We ran DFT-PBEsol on Cd1 Ge1 O6 Te1 (#149) and found that its electron band mass is 0.25 m0.